First-principles data

[DFT-HSE06] AlRh2NiC in P4/mmm: unit cell volume = 59.47 Å³, number of atoms in the cell = 5, volume per atom = 11.89 Å³
[MACE-MPA-0 (machine-learned potential)] orthorhombic CuAsTe₃ in Cmc2₁, #36: unit cell volume (Z = 4) = 577.6 Å³
[DFT-r2SCAN] ZnTi2O2(PO4)2 in Fdd2: unit cell volume (120 atoms) = 1422 Å³
[DFT-r2SCAN] Hf3Zr2P2 in C2/m: unit cell volume = 268.5 Å³, number of formula units Z = 2
[DFT-r2SCAN] orthorhombic Mn₅Pd₆Al in Immm, #71: unit cell volume (24 atoms) = 352.3 Å³
[rev-vdW-DF2] cubic lithium chloride (LiCl) in F4̄3m, #216: unit cell volume = 164.1 Å³, number of atoms in the cell = 8
[r²SCAN+rVV10] rhombohedral CaBi₂Se₄ in R3̄m, #166: unit cell volume (hexagonal axes) = 595.4 Å³, number of formula units Z = 3
[DFT (LDA)] rhombohedral MgZnSn₂O₆ in R3, #146: unit cell volume (hexagonal axes) = 334.7 Å³, number of atoms in the cell = 30
[DFT-PBEsol] monoclinic Ta₃NbAs₄ in C2, #5: unit cell volume = 273.6 Å³, number of atoms in the cell = 16, volume per atom = 17.10 Å³
[DFT-r2SCAN] rhombohedral YGeTe₃ in R3̄, #148: unit cell volume (hexagonal axes, Z = 6) = 1060 Å³, volume per atom = 35.33 Å³
[DFT-PBE] Ti in Fm-3m: unit cell volume = 69.12 Å³, number of atoms in the cell = 4, volume per atom = 17.28 Å³
[TM] Cd2Pb2PSb3 in C2: unit cell volume = 529.5 Å³, number of atoms in the cell = 16, volume per atom = 33.09 Å³
[HSE12+SOC] hexagonal LaScZn₄ in P6/mmm, #191: unit cell volume (Z = 1) = 124.6 Å³, volume per atom = 20.77 Å³
[SevenNet-0 (machine-learned potential)] monoclinic Mg₂Bi₂O₇ in C2/m, #12: unit cell volume (Z = 2) = 343.2 Å³
[DFT-r2SCAN] SrGa2(SeO3)4 in P-1: unit cell volume (Z = 2) = 523.6 Å³
[r²SCAN+rVV10] As4Se3 in R-3m: unit cell volume (hexagonal axes) = 481.7 Å³, number of formula units Z = 3
[DFT-r2SCAN] MoCoSi in Cmcm: unit cell volume = 287.8 Å³, number of formula units Z = 8, volume per atom = 11.99 Å³
[r²SCAN+rVV10] Hf3ZrNi6 in Cm: unit cell volume = 295.2 Å³, number of atoms in the cell = 20
[PBE+U] monoclinic K₃Cr₂O₂F₇ in C2/c, #15: unit cell volume (Z = 4) = 884.2 Å³, volume per atom = 15.79 Å³
[DFT-PBEsol] monoclinic In₃Al₂Ga₂SbAs₆ in Cm, #8: unit cell volume = 719.8 Å³, number of formula units Z = 2
[MACE-MPA-0 (machine-learned potential)] HfZrO4 in C2/m: unit cell volume (24 atoms) = 267.9 Å³, volume per atom = 11.16 Å³
[DFT-PBE] tetragonal VCo₄Si₁₀ in I4/mmm, #139: unit cell volume (Z = 2) = 401.5 Å³
[r²SCAN+D3] α-bismuth orthotantalate: unit cell volume (Z = 4) = 328.8 Å³
[PBEsol+U] geikielite (magnesium titanium trioxide) in R3̄, #148: unit cell volume (hexagonal axes, 30 atoms) = 311.9 Å³, volume per atom = 10.40 Å³
[r²SCAN+D3(BJ)] trigonal ScInSe₃ in P3m1, #156: unit cell volume = 133.2 Å³, number of formula units Z = 1
[DFT-r2SCAN] Ba2MgAl2As4 in C2/m: unit cell volume = 463.6 Å³, number of atoms in the cell = 18
[DFT-PBEsol] trigonal ZrV₂N₃ in P3̄m1, #164: unit cell volume (6 atoms) = 57.25 Å³
[DFT-r2SCAN] rhombohedral Ni₂NbSi in R3̄m, #166: unit cell volume (hexagonal axes) = 450.0 Å³, number of atoms in the cell = 36, volume per atom = 12.50 Å³
[MACE-MPA-0 (machine-learned potential)] tetragonal W₂Cr₄GeSi in P4/mmm, #123: unit cell volume = 105.8 Å³, number of formula units Z = 1, volume per atom = 13.22 Å³
[PET-OMat-S (machine-learned potential)] trigonal InGa₅PSb₅ in P3m1, #156: unit cell volume = 354.2 Å³, number of atoms in the cell = 12, volume per atom = 29.52 Å³
[r²SCAN+rVV10] orthorhombic In₅P₃Te₃ in Pmm2, #25: unit cell volume = 329.2 Å³, number of atoms in the cell = 11, volume per atom = 29.93 Å³
[DFT (LDA)] luzonite-type InGa₃As₄: unit cell volume = 186.1 Å³, number of formula units Z = 1